Calculated properties

Q: What does optPBE-vdW give for monoclinic NaN3?
A: The unit cell volume is 115.3 Å³ and the number of formula units Z is 2.

Q: What does SevenNet-0 (machine-learned potential) give for B6AlPSb6 (Imm2)?
A: The unit cell volume (28 atoms) is 520.5 Å³.

Task: estimate the DFT (r2SCAN) result for PtIn2SnO6 (R3).
Answer: unit cell volume (hexagonal axes, 30 atoms) 383.1 Å³ and volume per atom 12.77 Å³

Q: What does DFT (r2SCAN) give for BaEuWO5 (Pnma)?
A: The unit cell volume (32 atoms) is 453.8 Å³.

Q: What does DFT-PBEsol give for ScMnGa (P4/nmm)?
A: The unit cell volume (6 atoms) is 99.02 Å³.

Q: What does r2SCAN+rVV10 give for TlRuBrF5 (P2_1/m)?
A: The unit cell volume (16 atoms) is 271.5 Å³.

Task: estimate the hybrid DFT (HSE06) result for Zn2GeO4 (Imma).
Answer: unit cell volume (Z = 4) 293.2 Å³

Task: estimate the vdW-DF3-opt2 result for Na2SrOsO6 (Fm-3m).
Answer: unit cell volume 609.4 Å³ and number of formula units Z 4

Q: What does r2SCAN+rVV10 give for CsCuAs (C2/m)?
A: The unit cell volume is 364.2 Å³, the number of formula units Z is 4 and the volume per atom is 30.35 Å³.

Task: estimate the AM05 result for α-GeTe.
Answer: unit cell volume (hexagonal axes) 158.1 Å³ and number of atoms in the cell 6

Task: estimate the DFT-PBEsol result for ordered Sn0.25Si0.75 (P3m1).
Answer: unit cell volume 186.1 Å³ and number of atoms in the cell 8

Q: What does DFT-PBEsol give for VTaCoSi2 (I-4m2)?
A: The unit cell volume (10 atoms) is 144.8 Å³.